crystal & symmetry & expt. & theory & result \\
\hline
Ca1 In1 Mg1 & Pnma, orthorhombic & - & DFT (r2SCAN) & density 3.61 g/cm³; energy above competing phases 6 meV/atom; cohesive energy 2.48 eV/atom; states at Fermi level 0.58 per eV per atom \\
2H-CuCrO$_{2}$ & - & - & DFT (r2SCAN) & density 5.66 g/cm³; energy above competing phases -50 meV/atom; cohesive energy 5.03 eV/atom \\
Bi1 Na1 O3 Sr1 & Cc, monoclinic & - & r2SCAN+rVV10 & density 6.33 g/cm³; cohesive energy 4.39 eV/atom \\
O2 V1 & P2$_{1}$/c, monoclinic & density 4.65 g/cm³, cohesive energy 5.9241 eV per atom (monoclinic, 0 K) & DFT (r2SCAN) & density 4.18 g/cm³; energy above competing phases 31 meV/atom; cohesive energy 6.06 eV/atom \\
Nb4 O6 Rb1 & P4/mmm, tetragonal & - & DFT (r2SCAN) & density 6.38 g/cm³; energy above competing phases -14 meV/atom; cohesive energy 6.42 eV/atom; states at Fermi level 0.27 per eV per atom \\
LaScSb & I4/mmm & - & r2SCAN+rVV10 & density 5.91 g/cm³; energy above competing phases -33 meV/atom; cohesive energy 4.79 eV/atom \\
Al4 Li3 W1 & Im$\bar{3}$m, cubic & - & DFT (r2SCAN) & density 4.44 g/cm³; energy above competing phases 64 meV/atom; cohesive energy 3.51 eV/atom; states at Fermi level 0.32 per eV per atom \\
Al9 Fe4 Mn3 Pd8 & P4/mmm, tetragonal & - & DFT (r2SCAN) & density 7.52 g/cm³; energy above competing phases 73 meV/atom; cohesive energy 4.47 eV/atom; states at Fermi level 0.33 per eV per atom \\
C7 Ca4 Li3 N5 & Cm, monoclinic & - & DFT (r2SCAN) & density 2.27 g/cm³; cohesive energy 5.38 eV/atom \\
In2 Mg1 Rh1 & Cmcm, orthorhombic & - & DFT (r2SCAN) & density 7.39 g/cm³; cohesive energy 3.39 eV/atom; states at Fermi level 0.32 per eV per atom \\
As2 Ba1 K2 Rb2 & Pnma, orthorhombic & - & r2SCAN+rVV10 & density 3.07 g/cm³; energy above competing phases 41 meV/atom; cohesive energy 2.34 eV/atom; states at Fermi level 0.06 per eV per atom \\
Ni1 Si1 Ta1 & P$\bar{6}$2m, hexagonal & - & DFT (r2SCAN) & density 11.12 g/cm³; cohesive energy 6.37 eV/atom; states at Fermi level 0.72 per eV per atom \\
Ba2 H3 N3 Sr1 & I4mm, tetragonal & - & DFT (r2SCAN) & density 4.58 g/cm³; energy above competing phases 21 meV/atom; cohesive energy 3.77 eV/atom \\
I6 K2 Sn1 & Fm$\bar{3}$m, cubic & - & r2SCAN+rVV10 & density 4.22 g/cm³; energy above competing phases 41 meV/atom; cohesive energy 2.48 eV/atom \\
Co1 Eu2 Si3 & Fmmm, orthorhombic & - & DFT-PBE & density 6.10 g/cm³; energy above competing phases 80 meV/atom; cohesive energy 4.32 eV/atom; states at Fermi level 1.40 per eV per atom \\
Cl1 Nb1 Te1 & P31m, trigonal & - & r2SCAN+rVV10 & density 5.60 g/cm³; energy above competing phases 144 meV/atom; cohesive energy 4.46 eV/atom \\
Na1 O6 V1 W1 & R3, rhombohedral & - & r2SCAN+rVV10 & density 5.54 g/cm³; cohesive energy 5.90 eV/atom \\
Te4 V5 & C2/m, monoclinic & - & DFT (r2SCAN) & density 6.29 g/cm³; energy above competing phases 27 meV/atom; cohesive energy 4.14 eV/atom; states at Fermi level 0.16 per eV per atom \\
Cr2 O6 Tc1 Zn1 & R3, rhombohedral & - & r2SCAN+U & density 5.89 g/cm³; energy above competing phases 93 meV/atom \\
ScU3Sb2Te3 & P63/mcm & - & r2SCAN+rVV10 & density 9.40 g/cm³; energy above competing phases 73 meV/atom; cohesive energy 4.86 eV/atom; states at Fermi level 0.31 per eV per atom \\
Li1 Ru1 Se2 & Cm, monoclinic & - & DFT (r2SCAN) & density 5.62 g/cm³; energy above competing phases 212 meV/atom; cohesive energy 3.85 eV/atom; states at Fermi level 0.28 per eV per atom \\
Ba1 Cl1 I1 & P4/nmm, tetragonal & Ba1 Cl1 I1 (Pnma): density 4.6 g/cm³ (Eu-doped) & DFT-PBEsol & density 4.878 g/cm³; mean distance to the nearest neighbour 3.232 Å; lattice constant a 4.913 Å; lattice constant c 8.453 Å; mean distance from the Cl site to its 4 nearest neighbours 3.076 Å \\
Ag2 Ge1 Te4 Zn1 & I$\bar{4}$2m, tetragonal & - & r2SCAN+rVV10 & density 5.97 g/cm³; energy above competing phases 23 meV/atom; cohesive energy 2.91 eV/atom \\
Na2 O7 Ti3 & P2$_{1}$/m, monoclinic & density 3.507 g/cm³ & DFT (r2SCAN) & density 3.46 g/cm³; energy above competing phases 8 meV/atom; cohesive energy 6.03 eV/atom \\
Ca1 Cd2 P2 & P$\bar{3}$m1, trigonal & density 4.87 g/cm³ (CaAl2Si2 type, X-ray density, X-ray diffraction) & r2SCAN+rVV10 & density 4.91 g/cm³; energy above competing phases -111 meV/atom; cohesive energy 3.11 eV/atom \\
La6 Sb1 Sn1 & Fm$\bar{3}$m, cubic & - & r2SCAN+rVV10 & density 7.17 g/cm³; energy above competing phases 35 meV/atom; cohesive energy 4.62 eV/atom; states at Fermi level 1.20 per eV per atom \\
LiGa2Al2 & I4/mmm & - & DFT (r2SCAN) & density 4.15 g/cm³; energy above competing phases 66 meV/atom; cohesive energy 2.99 eV/atom; states at Fermi level 0.33 per eV per atom \\
Cr1 Si4 Ti1 & F222, orthorhombic & - & DFT (r2SCAN) & density 4.55 g/cm³; cohesive energy 4.79 eV/atom; states at Fermi level 0.485 per eV per atom \\
Cs1 F6 V2 & Imma, orthorhombic & - & r2SCAN+U & density 4.00 g/cm³; energy above competing phases -35 meV/atom; states at Fermi level 0.18 per eV per atom \\
Ru4 Si4 Zr3 & Immm, orthorhombic & - & DFT-PBE & density 7.53 g/cm³; energy above competing phases 64 meV/atom; cohesive energy 6.62 eV/atom; states at Fermi level 0.54 per eV per atom \\
Li3 Pb5 Pd8 & Pm$\bar{3}$m, cubic & - & r2SCAN+rVV10 & density 11.33 g/cm³; energy above competing phases 54 meV/atom; cohesive energy 3.83 eV/atom; states at Fermi level 0.40 per eV per atom \\
AgNO2 & Imm2 & density 4.45 g/cm³ (293 K) & r2SCAN+rVV10 & density 4.99 g/cm³; energy above competing phases 103 meV/atom; cohesive energy 3.60 eV/atom \\